DFT results

1. Ca2PdO4 (Cmmm): DFT (r2SCAN) lowest optical phonon at the zone centre (negative if imaginary) 132.1 cm⁻¹
2. D022 VAl3 (I4/mmm), -1.6% uniaxial strain along [100]: MACE-MPA-0 (machine-learned potential) lowest optical phonon at the zone centre (negative if imaginary) 196.7 cm⁻¹
3. LaSc₂NC₂ (P3̄m1): MACE-MPA-0 (machine-learned potential) lowest optical phonon at the zone centre (negative if imaginary) 63.71 cm⁻¹
4. Nb₆CN₂ (P3̄1m): SevenNet-0 (machine-learned potential) lowest optical phonon at the zone centre (negative if imaginary) 117.6 cm⁻¹